When LuTi2Ga4 [I4/mmm] (+3.6% strain along [001], no Poisson relaxation) is calculated with DFT (PBEsol), the frequency of the lowest Γ-point optical mode (negative values denote imaginary frequencies) is 64.89 cm^-1.